orthorhombic germanium monosulfide (100) with a tetragonal Ba₄As₂O(110) overlayer
functional: r²SCAN+rVV10
work per unit area to separate the interface into two free surfaces: 0.42 J m-2
shortest interfacial contact distance: 3.29 angstrom
dipole-induced potential shift at the interface: -1.48 eV

Fe₅In [P3̄m1, #164]
functional: PBEsol
lowest zone-center optical phonon frequency (negative if imaginary): 146.3 cm^-1